Compound; Space group; System; Functional; Remark; Result
PdN2F14; #87; (001) biaxial strain, ε = +1.5%; LDA; -; volume 10.7 Å³ per atom
Ba3Si2As4; C2/c; Sn on As's site, site 8f at 0.25 0.2 0.29; r2SCAN+rVV10 with HSE06 band edges; further charges may be stable; "zero phonon line (hole capture at charge -1) 1.00 eV; relaxation energy (hole capture at charge -1) 0.21 eV; mean phonon energy (hole capture at charge -1) 25 meV; lower bound on the Huang Rhys factor (hole capture at charge -1) 8.6; classical barrier to nonradiative capture (hole capture at charge -1) 0.74 eV; emission peak if radiative (hole capture at charge -1) 0.79 eV"